Computed values

[a learned potential, quasi-harmonic to first order, at constant pressure, without any electrons' part, on a structure that the potential relaxed and DFT didn't] SiOS (I41/a): heat capacity at constant pressure at 300 K by a learned potential = 52.5 J/(mol K)
[r2SCAN+rVV10] Ag5BiTe6 (C2/m): E above hull = 47 meV per atom, atomization energy per atom = 2.84 eV atom⁻¹, electronic density of states at the Fermi level N(E_F) = 0.53 per eV per atom, band-structure Sommerfeld coefficient γ_band = 15.1 mJ/(mol K²), volumetric mass density = 8.15 g/cc, SOC-corrected formation energy = -0.047 eV atom⁻¹
[r2SCAN] TiTa2Rh9 (P4/mmm): E above hull = 2 meV per atom, atomization energy per atom = 6.46 eV atom⁻¹, electronic density of states at the Fermi level N(E_F) = 0.52 per eV per atom, band-structure Sommerfeld coefficient γ_band = 14.6 mJ/(mol K²), volumetric mass density = 12.96 g/cc, SOC-corrected formation energy = -0.658 eV atom⁻¹
[r2SCAN] Nb3W2Mo (Imma): E above hull = 17 meV per atom, atomization energy per atom = 6.88 eV atom⁻¹, electronic density of states at the Fermi level N(E_F) = 0.56 per eV per atom, band-structure Sommerfeld coefficient γ_band = 7.92 mJ/(mol K²), volumetric mass density = 12.26 g/cc, SOC-corrected formation energy = -0.057 eV atom⁻¹